DFT results

monoclinic As₂Te₃, Ta dopant on an As site (Ta(As)) (6-fold site), 1 in 12 / optB88-vdW (remark: doubtful: the moment doesn't fit the electron count, so bands are partly filled on this k-mesh) / net spin magnetic moment per cell 0.527 μB / largest atomic spin magnetic moment 0.231 μB
CoMg₇Ge₆O₂₁ (P1, no. 1), far pair / r2SCAN+rVV10 / net spin magnetic moment per cell 10 μB / largest atomic spin magnetic moment 3.224 μB
CuYF₆ (R3̄, no. 148), Cd dopant on a Cu site (Cd(Cu)), 1 in 4 / LDA+U / net spin magnetic moment per cell 7 μB / largest atomic spin magnetic moment 1.135 μB
MgCaRb₂Sb₂ (P4̄m2, no. 115), neutral Rb-site vacancy (V(Rb)), 24-atom cell / DD-RSH-CAM (remark: doubtful) / net spin magnetic moment per cell 0.500 μB / largest atomic spin magnetic moment 0.050 μB
Cu₂YLaO₄ (P3̄m1, no. 164), N dopant on an O site (N(O)) (site 2 of 2), 1 in 16 / WC / net spin magnetic moment per cell 1 μB / largest atomic spin magnetic moment 0.436 μB
RhBa₃C₃N₃ (P6₃/m, no. 176), Al dopant on a C site (Al(C)), 1 in 12 / r2SCAN+D3(BJ) (remark: doubtful) / net spin magnetic moment per cell 1 μB
AlScN₂ (Pmc2₁, no. 26), Hg dopant on an Al site (Hg(Al)), 1 in 8 / LDA (remark: doubtful: the moment doesn't fit the electron count, so bands are partly filled on this k-mesh) / net spin magnetic moment per cell 0.652 μB / largest atomic spin magnetic moment 0.134 μB
Cd₃PbSe₂Te₂ (Cm, no. 8), Sb dopant on a Se site (Sb(Se)) (4-fold site), 1 in 8 / N12 (remark: doubtful) / net spin magnetic moment per cell 0.332 μB / largest atomic spin magnetic moment 0.035 μB
RuPd7 (Fm-3m), Mn substituting for Ru, 1 in 4 / HSE06 (remark: doubtful) / net spin magnetic moment per cell 15.34 μB
MoW₃S₅Te₃ (Cm, no. 8), neutral antisite Mo on the Te sublattice (Mo(Te)) (site 3 of 3), 24-atom cell / r2SCAN+D3(BJ) / net spin magnetic moment per cell 2 μB / largest atomic spin magnetic moment 1.806 μB
fergusonite TaYO₄ (C2/c, no. 15), Sn dopant on an Y site (Sn(Y)), 1 in 4 / mBJ / net spin magnetic moment per cell 1 μB / largest atomic spin magnetic moment 0.499 μB
tetragonal Rb2PdI6 (rubidium hexaiodopalladate(IV)) (I4/m), neutral I on the Pd site, 36 atoms per supercell / HSE03 (remark: doubtful) / net spin magnetic moment per cell 1 μB
CdCu₂GeSe₂Te₂ (C2, no. 5), Fe dopant on a Ge site (Fe(Ge)), 1 in 4 / r2SCAN+rVV10 / net spin magnetic moment per cell 4 μB / largest atomic spin magnetic moment 3.490 μB
CuAsF₅ (C2/c, no. 15) / LDA+U / net spin magnetic moment per cell 3.999 μB / largest atomic spin magnetic moment 0.767 μB
MgGaScO₄ (R3m, no. 160), Ag dopant on a Mg site (Ag(Mg)), 1 in 4 / GGA-PBEsol / net spin magnetic moment per cell 0.999 μB / largest atomic spin magnetic moment 0.393 μB
scheelite VLuO₄, Ta dopant on a Lu site (Ta(Lu)), 1 in 4 / PBEsol+U / net spin magnetic moment per cell 2 μB / largest atomic spin magnetic moment 0.951 μB